| Crystal | Space group | Theory | Result |
|---|---|---|---|
| MgRhZn | I4/mmm | PBEsol | volume of the unit cell (12 atoms) 189.8 Å³ |
| HfTi2 | P6/mmm | r2SCAN | volume of the unit cell (3 atoms) 57.42 Å³ |
| anti-K2NiF4-type Ba4Sb2O | - | r2SCAN | volume of the unit cell 511.0 Å³; number of formula units Z 2 |
| TlGdAgTe3 | Cmcm | r²SCAN+rVV10 | volume of the unit cell (Z = 4) 738.5 Å³; volume per atom 30.77 Å³ |
| Mg2IrSn | P63/mmc | r2SCAN | volume of the unit cell 153.4 Å³; number of formula units Z 2 |
| VF4 | Pnnm | r²SCAN+U+rVV10 | volume of the unit cell 265.4 Å³; number of atoms in the cell 20 |
| PbEu2SnTe4 | P4/mmm | r2SCAN | volume of the unit cell (Z = 1) 278.1 Å³ |
| Sc3Re | Fm-3m | PBE | volume of the unit cell (Z = 4) 313.6 Å³ |
| CoPt4Zn | P4/mmm | PET-OMat-S (machine-learned potential) | volume of the unit cell (6 atoms) 87.32 Å³ |
| Ag3VS4 | Pmn21 | r²SCAN+rVV10 | volume of the unit cell 345.4 Å³; number of formula units Z 2; volume per atom 21.59 Å³ |
| L12-ordered Mn3Ir | - | PBE | volume of the unit cell 50.12 Å³; number of formula units Z 1 |
| ilmenite CoTiO3 | - | PET-OMat-S (machine-learned potential) | volume of the unit cell (hexagonal axes) 316.4 Å³; number of formula units Z 6; volume per atom 10.55 Å³ |